First-principles data

compound, symmetry, case, functional, remark, result, measured
TBCCO-2201, I4/mmm, -, r2SCAN+U, -, E_hull 1 meV atom⁻¹; crystallographic density Dx 7.91 g/cc; DFT+SOC formation energy -1.656 eV/atom, density = 8.06 g/cm³
Mg5Pt6Cu, Immm, -, r2SCAN meta-GGA, -, elastic stiffness constant C44 87.0 GPa; elastic stiffness constant C55 91.5 GPa; elastic stiffness constant C66 87.8 GPa, -
FeCo7, Im-3m, -, r2SCAN meta-GGA, -, bulk modulus B0 207 GPa, -
NbZrCoSi2, C2/m, -, PET-OMat-S (machine-learned potential), -, cell volume per atom 15.2 A^3/atom, -
BaSr5, C2/m, -, r2SCAN meta-GGA, -, product of resistivity and electron mean free path along the least favourable axis 84.2 ×10⁻¹⁶ Ω m², -
C26H39Cl2N2O4Sc, C2, -, r2SCAN+rVV10, -, E_hull 182 meV atom⁻¹; atomization energy per atom 4.60 eV/atom; crystallographic density Dx 1.45 g/cc, -
Sr5CoP4, P-1, -, r2SCAN meta-GGA, -, heat of formation -1.08 eV/atom, -
BiIr4S8, C2/m, -, r2SCAN meta-GGA, -, DOS(EF) (with SOC) 0.05 per eV per atom, -
Ce2Zn5Pb, Cmcm, -, r2SCAN meta-GGA, -, magnetization 0.15 T; degree of spin polarisation at the Fermi energy 32 %, -
GeIrF8, P-31m, -, r2SCAN+rVV10, -, crystallographic density Dx 5.91 g/cc; energy relative to the most stable decomposition products 7 meV atom⁻¹; atomization energy per atom 3.95 eV/atom, -
La6IrO12, R-3, -, r2SCAN meta-GGA, -, per-axis rms displacement of La atoms from equilibrium at 298 K 0.073 Å; per-axis rms displacement of Ir atoms from equilibrium at 298 K 0.060 Å; per-axis rms displacement of O atoms from equilibrium at 298 K 0.089 Å, -
BaSiO3, R-3m, "K on Ba's site, site 6c at 0 0 0.21", r2SCAN with HSE06 band edges, further charges may be stable, unpaired electron count at charge 0 1; unpaired electron count at charge -1 0.00, -
InPSe2S2, C2, -, r2SCAN+rVV10, -, heat of formation -0.42 eV/atom, -
YSc4Ag5, P4/mmm, -, r2SCAN meta-GGA, -, interband part of Im ε(ω) at a photon energy of 3 eV 7.5; interband part of Im ε(ω) at a photon energy of 5 eV 5.8, -
C18H18Br2N2, P2_1/c, "substitutional S impurity at the N site, atomic chemical potentials pinned by the products of host decomposition", r2SCAN+rVV10 with HSE06 band edges, "Its formation energy is below zero at every Fermi level, so either the crystal takes up this defect in bulk, or a competing phase that would limit it isn't listed", defect formation energy at mid-gap -0.51 eV, -
Ag3CuS2, I41/a, -, r2SCAN meta-GGA, -, EFG Vzz (Cu) -7.99 ×10²¹ V/m²; EFG asymmetry parameter η at the Cu site 0.13; absolute value of eQV_zz/h at the copper nucleus 42.5 MHz; Cu NQR frequency ν_NQR (highest line) 21.3 MHz; EFG Vzz (S) 3.43 ×10²¹ V/m²; EFG asymmetry parameter η at the S site 0.93, -
ZrRe2, P63/mmc, -, r2SCAN meta-GGA, -, product of resistivity and electron mean free path along the least favourable axis 12.1 ×10⁻¹⁶ Ω m², -
ordered InSb0.125As0.875, F-43m, dilute Co impurity, r2SCAN+rVV10, it replaces In; with a chemical potential of -0.4 eV for the replaced atom, dissolution energy from the elemental solute 1.19 eV, -
Ta2Sb2S7, Imm2, -, r2SCAN+rVV10, -, per-axis rms displacement of Ta atoms from equilibrium at 0 K 0.031 Å; per-axis rms displacement of Sb atoms from equilibrium at 0 K 0.042 Å; per-axis rms displacement of S atoms from equilibrium at 0 K 0.049 Å, -
K3TaS4, Pnma, -, r2SCAN+rVV10, -, shear modulus of elasticity 9.6 GPa; E 25.1 GPa; Poisson's ratio (μ) 0.31; crystallographic density Dx 3.09 g/cc; bulk modulus 21.4 GPa; universal anisotropy 0.21, -
PbSn3Nb4O12F4, P-1, -, r2SCAN+rVV10, -, cell volume per atom 13.9 A^3/atom, -
RbAgAl2Br8, P-3, -, r2SCAN+rVV10, -, ab-plane effective electron mass 0.37 mₑ; conduction-band effective mass along c 0.36 mₑ, -
LuNi2Si2(101) surface, I4/mmm, terminated by half a plane of Lu over Ni, r2SCAN meta-GGA, -, Δz of surface Lu (positive away from the slab center) -0.30 Å, -
YSc3Se6, P2_1/m, "substitutional Mg impurity at the Sc site, Wyckoff position 2e at (0.17, 0.25, 0.6)", HSE06 hybrid DFT, -, acceptor ionization energy (0/−) 0.03 eV; (0/−) CTL below the CBM 1.14 eV, -
ZrNi2Si2, I4/mmm, "substitutional Fe impurity at the Ni site, 1 out of 10", DFT (PBEsol), -, substitution energy E_sub 0.46 eV, -
Cs2Th(SH)2S2, P-1, -, r2SCAN+rVV10, -, heat of formation -1.39 eV/atom, -
ordered Mg0.5Hg0.5F2, P2_1/c, -, r2SCAN+rVV10, -, cell volume per atom 12.3 A^3/atom, -
C6H6ClN3O2, Pc, -, r2SCAN + SOC, -, valence-band spin splitting Δv 0.00 meV; conduction-electron spin splitting 0.00 meV, -
LaEuI4, C2/c, at 600 K, r2SCAN+rVV10, -, median MFP of heat-carrying phonons 6.3 nm; median group velocity of heat-carrying phonons 1.5 km s⁻¹; median relaxation time of heat-carrying phonons 3.7 ps, -
CuCo4S8, F-43m, -, r2SCAN meta-GGA, -, cell volume per atom 15.8 A^3/atom, -
ordered W0.8Mo0.2, I4/m, -, HSE06 hybrid DFT, -, computed energy gap 0.00 eV, -
CrSi, P213, -, DFT (PBEsol), -, heat of formation -0.37 eV/atom, "formation enthalpy = -53.3 kJ/mol (298 K, Knudsen effusion mass spectrometry)"